According to HSE06+D3, F in I4/m has a minimum optical phonon frequency ω_min at the Γ point (imaginary modes negative) of -44.04 cm⁻¹. At the PBEsol level, trigonal GaAlP2 in No. 156 (+2% biaxial strain in the (0001) plane) shows a minimum optical phonon frequency ω_min at the Γ point (imaginary modes negative) of 87.30 cm⁻¹.